Rb2AgBr2Cl2 in Pmm2, orthorhombic was studied in r2SCAN+rVV10, where its volume equals 34.5 Å³ per atom. Within HISS, a (10-10)-oriented surface of Sc3Zn4Si2 in P-62m, hexagonal (film 11.1 angstroms in thickness) is found to have a density of states within about 0.2 eV of the Fermi level of 0.248 states/eV per atom. Within r2SCAN+rVV10, ordered Mg0.8Zn0.2Se in R3m, rhombohedral (at T = 300 K) is found to have a frequency below which heat is carried (50%) of 54 cm-1 and a frequency below which heat is carried (90%) of 100 cm-1. A vanadium self-interstitial in scheelite scandium vanadate was studied in r2SCAN with HSE06 band edges (remark: further charges may be stable), where its zero phonon line (electron capture at charge +5) equals 2.14 eV, its relaxation energy (electron capture at charge +5) equals 0.70 eV, its mean phonon energy (electron capture at charge +5) equals 30 meV, its classical barrier to nonradiative capture (electron capture at charge +5) equals 0.75 eV, its emission peak if radiative (electron capture at charge +5) equals 1.44 eV and its emission width at 300 K (electron capture at charge +5) equals 0.47 eV. Within r2SCAN+rVV10, CsAgPS3 in C2/m, monoclinic is found to have a field gradient Vzz (P) of -1.64 ×10²¹ V/m² and a field gradient's asymmetry (P) of 0.49. Ruddlesden-Popper Sr2ZrO4 in I4/mmm was studied in r2SCAN, where its electron Frohlich coupling equals 3.87, its electron polaron binding equals 200 meV, its hole Frohlich coupling equals 5.93 and its mean longitudinal polar phonon equals 50 meV. Interstitial Li in wurtzite BeO in P63mc (in the growth that favours it most) was studied in r2SCAN with HSE06 band edges (remark: further charges may be stable), where its formation energy with Fermi level at valence band top (charge +1) equals -2.63 eV. CaMn4Se8 in R-3m, rhombohedral was studied in r2SCAN, where its states at the Fermi level equals 0.51 per eV per atom.